La5MgSc2 (I4mm); DFT-r2SCAN; states at the Fermi level: 0.93 per eV per atom
GeSb2Se4 (R-3m), at a pressure of 0.5 GPa; r2SCAN+rVV10 (remark: without LO-TO splitting); highest zone-center phonon: 212 cm-1
HgMgTe4Zn2 (R3m), Al substitutional on Zn (site 2 of 2), substitution level 1/8; DFT-HSE06 (remark: doubtful); computed widest gap near the Fermi level: 1.114 eV
Ca8Mn15NaSb16 (Cm); r2SCAN+rVV10; bulk modulus: 47 GPa
CaCu2Si2 (I4/mmm), neutral Si vacancy, in the silicon-rich limit; DFT-r2SCAN; unrelaxed formation energy: 2.18 eV; change of net moment: 0.0 μB
BiPd4Pt2 (C2/m); DFT-r2SCAN; permittivity at 633 nm (ε1): -11; permittivity at 633 nm (ε2): 22
MoReS6Ti (P3m1), lattice parameters set to TiMoReSe6 values; HISS; computed band gap: 0.00 eV
Al2As4Sr3 (C2/c); r2SCAN+rVV10; rms displacement along one axis at 0 K (Sr): 0.045 Å; rms displacement along one axis at 0 K (Al): 0.052 Å; rms displacement along one axis at 0 K (As): 0.043 Å
O4SrTl2 (Pnma); DFT-r2SCAN; hole mass (along c): 1.8 m_e; hole mass (along a): 1.9 m_e; hole mass (along b): 3.8 m_e
Mn2Pd2Pt (Immm); DFT-r2SCAN; sizes of spin moments (with spin-orbit coupling, Mn): 4.07 μB
Si, complex formed by H in an interstitial position and O in an interstitial position; DFT-HSE06; binding energy (positive if they attract) (Fermi level at the valence band's top): 0.32 eV; binding energy (positive if they attract) (Fermi level at mid-gap): 0.32 eV; binding energy (positive if they attract) (Fermi level at the conduction band's bottom): 0.49 eV; binding energy (positive if they attract) (between neutral defects): 0.30 eV
monoclinic Cd3O6Te; DFT-HSE06; computed band gap: 2.38 eV
BaMg4Sc (F-43m); DFT-r2SCAN; formation energy: 0.03 eV/atom
CoCuRhTa (F-43m); DFT-PBEsol; formation energy: -0.25 eV/atom
Mg3Cd3Se5Te (P3m1); DFT-HSE06; lowest optical phonon at the zone centre (negative if imaginary): 23.65 cm⁻¹
Ga7Se20Y (Cm); rev-vdW-DF2; density: 4.99 g/cm³; energy above competing phases: 59 meV/atom